Computed values

| crystal | space group | functional | result |
|---|---|---|---|
| Rh4InSe8 | F-43m | PET-OMAD-S (machine-learned potential) | shear modulus (Hill average) 19.53 GPa; Young's modulus (Hill average) 52.87 GPa; elastic constant C11 76.91 GPa; elastic constant C12 51.67 GPa; elastic constant C44 26.17 GPa; Poisson's ratio (Hill average) 0.353 |
| LiSr₂CuO₄ | No. 123 | DFT-PBEsol | shear modulus (Hill average) 57.08 GPa; Young's modulus (Hill average) 144.3 GPa; elastic constant C11 240.2 GPa; elastic constant C12 46.55 GPa; elastic constant C13 41.34 GPa; elastic constant C33 185.2 GPa |
| CaNbB₄ | No. 191 | SevenNet-l3i5 (machine-learned potential) | shear modulus (Hill average) 129.0 GPa; Young's modulus (Hill average) 319.7 GPa; elastic constant C11 402.1 GPa; elastic constant C12 115.0 GPa; elastic constant C13 124.1 GPa; elastic constant C33 315.9 GPa |
| Mg₂ZnGa₅ | No. 65 | PET-MAD-S 1.6 (machine-learned potential) | shear modulus (Hill average) 15.51 GPa; Young's modulus (Hill average) 42.60 GPa; Poisson's ratio (Hill average) 0.374; longitudinal speed of sound in a polycrystal 3.757 km/s; transverse speed of sound in a polycrystal 1.688 km/s; elastic Debye temperature 217.7 K |
| BeAg2TiTe4 | Ama2 | PET-MAD-S 1.6 (machine-learned potential) | shear modulus (Hill average) 11.40 GPa; Young's modulus (Hill average) 31.62 GPa; Poisson's ratio (Hill average) 0.387; longitudinal speed of sound in a polycrystal 3.326 km/s; transverse speed of sound in a polycrystal 1.429 km/s; elastic Debye temperature 156.3 K |
| CoPdB₂ | No. 26 | SevenNet-l3i5 (machine-learned potential) | shear modulus (Hill average) 63.28 GPa; Young's modulus (Hill average) 173.5 GPa; Poisson's ratio (Hill average) 0.371; longitudinal speed of sound in a polycrystal 6.090 km/s; transverse speed of sound in a polycrystal 2.758 km/s; elastic Debye temperature 439.8 K |
| Sn4Si7C | Pm | PET-OMAD-S (machine-learned potential) | shear modulus (Hill average) 34.39 GPa; Young's modulus (Hill average) 88.98 GPa; Poisson's ratio (Hill average) 0.294; Vickers hardness (empirical estimate) 5.193 GPa; longitudinal speed of sound in a polycrystal 5.233 km/s; transverse speed of sound in a polycrystal 2.828 km/s |
| K₂Te₅ | No. 12 | PET-OMAD-S (machine-learned potential) | shear modulus (Hill average) 8.88 GPa; Young's modulus (Hill average) 23.13 GPa; Poisson's ratio (Hill average) 0.302; longitudinal speed of sound in a polycrystal 2.564 km/s; transverse speed of sound in a polycrystal 1.366 km/s; elastic Debye temperature 138.0 K |